DFT results

| Crystal | Space group | Theory | Result |
|---|---|---|---|
| MgSe (magnesium selenide) | P6_3/mmc, #194 | r2SCAN+rVV10 | cell volume V (Z = 2) 97.36 Å³ |
| WNbO4 | Cmmm | PBEsol | cell volume V 135.3 Å³; number of formula units Z 2; volume per atom 11.27 Å³ |